Compound & Space group & Functional & Result \\
\hline
CoMnSi$_4$ & Pmmm & DFT-r2SCAN & density 5.01 g/cm³; cohesive energy 4.69 eV/atom; states at Fermi level 0.14 per eV per atom \\
Cl$_2$HTi & C2/m & r²SCAN+U & largest atomic moment 0.66 μB; magnetisation 0.00 T; lead of parallel spins over the best other order -6 meV per magnetic atom \\